Calculated properties

Formula; Space group; Case; Theory; N(E) within ~0.2 eV of EF [states/eV per atom]
orthorhombic RePd5; Cmmm; -; r2SCAN meta-GGA; 0.862
ScPd2Sn; -; (10-10)-cut slab, ~12 Å thick, indexed on the ordered crystal's axes, outermost Pd replaced by Pt; v2-sregTM; 0.646